Simulation summary

crystal & symmetry & method & result \\
\hline
Li2Be(CN2)2 & P42/mcm & DFT-HSE06 & cell volume (Z = 2) 225.4 Å³ \\
tetragonal Sr$_3$Ag$_2$O$_5$ & I-4m2, #119 & DFT-HSE06 & cell volume V (Z = 2) 332.2 Å³; volume per atom 16.61 Å³ \\